We ran r2SCAN meta-GGA on ZrSn in Cmcm and found that its unit-cell volume is 185.0 Å³ and its number of atoms in the cell is 8. When BaSrPt2As2 in P-3m1 is calculated with r²SCAN+rVV10, the cell volume V is 146.7 Å³, the number of atoms in the cell is 6 and the volume per atom is 24.45 Å³. We ran B1WC on AuGaTe2 in I-42d and found that its unit cell volume is 465.1 Å³ and its number of formula units Z is 4. When HfFe2 in Fd-3m is calculated with PET-OMat-S (machine-learned potential), the cell volume is 335.1 Å³ and the number of formula units Z is 8. When γ-Si3N4 in Fd-3m is calculated with revTPSS, the unit cell volume is 466.4 Å³ and the number of formula units Z is 8. When HfGe24Si11O72 in P222 is calculated with r2SCAN meta-GGA, the volume of the unit cell is 1642 Å³ and the number of formula units Z is 1. When K2InBiIBr5 in P1 is calculated with PET-OMat-S (machine-learned potential), the conventional cell volume is 419.0 Å³ and the number of formula units Z is 1. We ran r2SCAN meta-GGA on NaMnBi in P4/nmm and found that its cell volume V (Z = 2) is 157.6 Å³. When CdGePAs in Cc is calculated with HSE06 hybrid DFT, the cell volume is 381.3 Å³, the number of formula units Z is 4 and the volume per atom is 23.83 Å³. We ran PET-OMat-S (machine-learned potential) on K2PbSnP2 in P3m1 and found that its volume of the conventional unit cell (6 atoms) is 188.3 Å³. When InSn3 in P6/mmm is calculated with r²SCAN+rVV10, the cell volume (4 atoms) is 107.1 Å³. We ran r²SCAN+rVV10 on BaHfCl6 in C2/c and found that its volume of the unit cell (32 atoms) is 905.6 Å³. We ran MACE-MPA-0 (machine-learned potential) on V2Mo2Ge3Si5 in Amm2 and found that its volume of the unit cell is 330.6 Å³ and its number of formula units Z is 2. We ran r²SCAN+rVV10 on RbMnAuS2 in Cmme and found that its unit-cell volume (Z = 4) is 478.0 Å³. When BaAgGa3 in I-4m2 is calculated with vdW-DF2, the unit cell volume is 271.7 Å³ and the number of formula units Z is 2. When Co4P6N12S in I-43m is calculated with r2SCAN meta-GGA, the unit cell volume is 546.5 Å³, the number of formula units Z is 2 and the volume per atom is 11.88 Å³. When Sc2CuAgO4 in P-6m2 is calculated with DFT-LDA, the unit-cell volume is 101.6 Å³ and the number of atoms in the cell is 8. When Al5BiAs2Se3 in Pmm2 is calculated with MS1, the cell volume V (Z = 1) is 287.6 Å³ and the volume per atom is 26.14 Å³. We ran rev-vdW-DF2 on PI3 in P63 and found that its cell volume (Z = 2) is 307.6 Å³. When ScSi2 in Cmcm is calculated with HSE12s+SOC, the conventional cell volume is 199.7 Å³, the number of atoms in the cell is 12 and the volume per atom is 16.64 Å³. When MgSc2O4 in Fd-3m is calculated with HSE06 hybrid DFT, the unit cell volume is 668.1 Å³ and the number of atoms in the cell is 56. When Li2SrSnTe4 in I-42m is calculated with DFT (PBEsol), the unit cell volume is 492.2 Å³, the number of formula units Z is 2 and the volume per atom is 30.76 Å³. We ran r2SCAN meta-GGA on NaGdAg6O8 in Pm-3 and found that its volume of the unit cell (16 atoms) is 215.4 Å³. We ran r2SCAN meta-GGA on Zn3AsBr3 in Pm and found that its unit cell volume is 192.4 Å³ and its number of formula units Z is 1.